crystal & symmetry & method & result \\
\hline
SnBrCl & Pnma & r²SCAN+rVV10 & principal component of the electric field gradient at the chlorine site 6.27 ×10²¹ V/m²; electric field gradient asymmetry η at the chlorine nucleus 0.33; magnitude of C$_Q$(Cl) 12.4 MHz; highest nuclear quadrupole resonance frequency of chlorine 6.31 MHz \\
CaMgNp$_2$O$_8$ & Cmmm & r²SCAN+U & principal component of the electric field gradient at the calcium site 3.32 ×10²¹ V/m²; electric field gradient asymmetry η at the calcium nucleus 0.41; magnitude of C$_Q$(Ca) 3.28 MHz; highest nuclear quadrupole resonance frequency of calcium 0.690 MHz; principal component of the electric field gradient at the magnesium site -0.27 ×10²¹ V/m²; electric field gradient asymmetry η at the magnesium nucleus 0.87 \\